Calculations on Ti$_4$CSb$_2$P (P$\bar{3}$m1) with r²SCAN yield a G-modulus of 33.5 GPa, an elastic modulus (E) of 92.7 GPa, a transverse contraction ratio of 0.39, a D$_{calc}$ of 6.05 g/cm^3, an inverse volume compressibility of 135 GPa and a Ranganathan–Ostoja-Starzewski anisotropy index of 22.

With r2SCAN+D3(BJ), we obtain for a sheet of TiSn2S6 (P-31m) (1 layer) a cleaving energy of 0.30 J/m².

With rMS-RPBEl, we obtain for Al$_3$AuAg$_2$Zr$_3$ (P$\bar{6}$2m) a ΔH$_f$ of -0.42 eV atom⁻¹.

Calculations on CdSrOS (P6$_3$mc) with r²SCAN yield a r.m.s. amplitude of thermal vibration of Sr along the c-axis at T = 298 K of 0.117 Å, a u$_{rms}$ of Sr perpendicular to c at 298 K of 0.090 Å, a r.m.s. amplitude of thermal vibration of Cd along the c-axis at T = 298 K of 0.103 Å, a u$_{rms}$ of Cd perpendicular to c at 298 K of 0.116 Å, a r.m.s. amplitude of thermal vibration of O along the c-axis at T = 298 K of 0.102 Å and a u$_{rms}$ of O perpendicular to c at 298 K of 0.102 Å.

Calculations on La3Au2In3 (P-62m) with r²SCAN yield a bulk elastic modulus of 64 GPa.

Calculations on AlGa$_2$Pt$_4$Sr (R$\bar{3}$m) with r²SCAN yield a CIE L* of 84, an a* of -2, a CIELAB b* of 9 and a C* of 9.

Calculations on Na$_3$CO$_3$Cl (R$\bar{3}$c) with r2SCAN shifted to the HSE06 gap yield a n(0) of 1.53, an electronic contribution to the dielectric constant of 2.35, an index of refraction n for 589 nm light of 1.55, a Δn(λ → ∞) of 0.090, a birefringence Δn at 589 nm of 0.095 and an Abbe no. of 60.

With r²SCAN, we obtain for HfIr6Al5 (Immm) a minimum iridium–aluminum bond distance d$_{min}$ of 2.59 Å and a minimum hafnium–iridium bond distance d$_{min}$ of 2.70 Å.

With r2SCAN+rVV10 with HSE06 band edges, we obtain for WS2 on WSeTe a conduction band discontinuity ΔE$_c$ (positive if higher in WS$_2$) of -0.593 eV.

Calculations on neutral Vac$_\text{Mg}$ in Pd$_5$YMgP$_2$ (P4/mmm) (36-atom cell, μ$_i$ = μ$_i$(pure element)) with HSE06 (remark: doubtful: it includes the strain energy of another functional's geometry) yield a formation energy E$_f$ of 3.18 eV.

Calculations on TmGdH$_2$Cl$_4$ (P$\bar{6}$m2) with r2SCAN+rVV10 (remark: 4f levels left out) yield an energy above the convex hull of 6 meV/atom, a D$_{calc}$ of 5.06 g/cm^3 and a net magnetisation (Tm-4f moments not included) of 0.00 μB per formula unit.

Calculations on a (20$\bar{2}$1)-oriented surface of Hf$_4$SeS$_3$ (P$\bar{6}$m2) with r²SCAN yield a γ$_{surf}$ of 1.65 J/m².

With r2SCAN+U, we obtain for MnTiGeO6 (P4_2nm, No. 102) (temperature: 600 K) a median phonon mean free path for heat conduction of 21 nm, a median v$_g$ of heat-carrying phonons of 4.6 km s⁻¹ and a median phonon scattering time for heat-carrying modes of 3.4 ps.

Calculations on BaSbF$_7$ (P$\bar{1}$) (evaluated at temperature T = 300 K) with r²SCAN yield a cubic anharmonic force as a percentage of the harmonic force at classical thermal displacements of 18, a four-phonon scattering as a percentage of all scattering of heat-carrying phonons of 24 and a percentage contribution of tunneling to thermal conductivity of 34.

With r²SCAN, we obtain for Zn$_5$Se$_4$S (R3m) (remark: without LO-TO splitting) a maximum zone-center phonon frequency (no LO-TO splitting) of 318 cm^-1.

Calculations on Ba3O2Br2 (C2/m) with r2SCAN+rVV10 yield an abs(C$_Q$) for Br of 10.7 MHz and a Br NQR frequency ν$_{NQR}$ (highest line) of 6.11 MHz.

With r2SCAN+D3(BJ), we obtain for TeSbBr (P3m1) a calculated direct band gap of 1.001 eV.

Calculations on Be$_2$F$_3$I (Cm) with LDA yield a calculated direct band gap of 5.042 eV.

Calculations on 15R-SiC (R3m) (-0.8% uniaxial strain along [1-100]) with r²SCAN yield a strain averaged over the two transverse directions of 0.110 %.

With Boltzmann equation in r2SCAN+rVV10, with Mg's mass set to 112.4, we obtain for CdMgSe$_2$ (P$\bar{4}$m2) (temperature: 300, mass of: Mg, mass: 112.4) a wave-like tunneling fraction of the lattice thermal conductivity at 300 K from the Boltzmann transport equation in r2SCAN with the mass of one element altered of 0.78 %, a Γ$_{4ph}$/Γ$_{total}$ of heat-carrying phonons at 300 K (r2SCAN, BTE, mass of one element changed) of 27.9 %, a phonon mean free path at 50% cumulative lattice thermal conductivity at 300 K (BTE, r2SCAN, one element's mass changed) of 144.0 nm, a r2SCAN phonon thermal conductivity in the a direction at 300 K from Boltzmann transport theory with one element's mass artificially altered of 8.39 W/(m·K), a b-direction κ$_{ph}$ at 300 K from the Peierls–Boltzmann equation at the r²SCAN level, with one element assigned a different atomic mass of 8.39 W/(m·K) and a c-axis lattice thermal conductivity at 300 K from the Boltzmann transport equation in r2SCAN with the atomic mass of one element altered of 8.06 W/(m·K).

Calculations on FeWV$_2$ (P4/mmm) with r²SCAN yield a plasma frequency ω$_p$ of 4.93 eV, a r.m.s. Fermi speed of 4.48 ×10⁵ m/s, a product of electrical resistivity ρ and carrier mean free path λ of 10.1 ×10⁻¹⁶ Ω m², a lowest free-carrier plasma energy of 4.86 eV, an ω$_p$,max of 4.97 eV and a resistivity scaling figure of merit ρλ for the best axis of 9.66 ×10⁻¹⁶ Ω m².

With r2SCAN with HSE06 band edges, we obtain for Y$_\text{i}$ in α-TiY$_2$O$_5$ (remark: further charges may be stable) a (2+/3+) charge transition level above the VBM of 3.65 eV, a (2+/3+) charge transition level below the CBM of 1.54 eV and a (1+/2+) charge transition level above the VBM of 4.36 eV.

Calculations on PbFCl-type YOCl with r2SCAN shifted to the HSE06 gap yield an E$_{onset}$ (direct absorption, α = 1/μm) of 6.93 eV, a calculated absorption edge offset above E$_g$ of 0.43 eV, an E$_{onset}$ (direct absorption, α = 10/μm) of 7.19 eV, a direct absorption coefficient at 589 nm of 0.00 per μm and an ideal solar cell efficiency for a 0.5 μm thick absorber with direct absorption only of 0.0 %.

Calculations on the 193Ir Mössbauer effect in Al$_8$Ir$_4$Sc$_3$ (Fm$\bar{3}$m) with r²SCAN yield a mean isomer shift δ with respect to metallic iridium of 1.04 mm/s.

With r2SCAN+rVV10, we obtain for UPa$_2$Rb$_3$As$_6$ (C2/m) a rubidium 4p occupation number per atom of 6.0, a centroid of the occupied Rb 4p PDOS (E$_{VBM}$ = 0) of -11.20 eV, a protactinium 6d occupation number per atom of 2.9, a protactinium 5f occupation number per atom of 1.6, a centroid of the occupied Pa 5f PDOS (E$_{VBM}$ = 0) of -0.61 eV and a uranium 6d occupation number per atom of 2.7.

Calculations on Sr2ZnRhO6 (P21/c) with r2SCAN and HSE06 yield a highest polar longitudinal optical phonon frequency of 707 cm^-1.

With r2SCAN with HSE06 band edges, we obtain for Nb$_\text{Ti}$ in Ruddlesden-Popper TiSr$_2$O$_4$ (I4/mmm) (remark: further charges may be stable; Its formation energy is below zero at every Fermi level, so either the crystal takes up this defect in bulk, or a competing phase that would limit it isn't listed) a (0/1+) charge transition level above the VBM of 3.52 eV and a donor ionization energy (0/1+) of 0.00 eV.

Calculations on In$_2$Co$_3$O$_8$ (C2/m) with r²SCAN yield a bulk elastic modulus of 203 GPa.

With r2SCAN+rVV10, we obtain for LaSnTe3 (C2/m) an energy above the convex hull of 111 meV/atom, a cohesive energy (E$_{coh}$) of 4.03 eV atom⁻¹, a D$_{calc}$ of 5.99 g/cm^3 and an E$_{form}$ (SOC) of -0.980 eV atom⁻¹.

Calculations on Zr3Ag2 (I4/mmm) with r²SCAN yield a mean atomic volume of 20.6 A^3/atom.

Calculations on C$_{14}$H$_{26}$Cl$_8$Cu$_2$N$_4$O$_2$ (P$\bar{1}$) with r2SCAN+rVV10 yield a nitrogen 2p occupation number per atom of 3.3, a centroid of the occupied N 2p PDOS (E$_{VBM}$ = 0) of -7.47 eV, a hydrogen 1s occupation number per atom of 0.6, a centroid of the occupied H 1s PDOS (E$_{VBM}$ = 0) of -6.55 eV, a copper 3d occupation number per atom of 9.3 and a centroid of the occupied Cu 3d PDOS (E$_{VBM}$ = 0) of -1.97 eV.

Calculations on RbMoO$_6$As (Fddd) with HSE06 yield a calculated E$_g$ of 4.20 eV.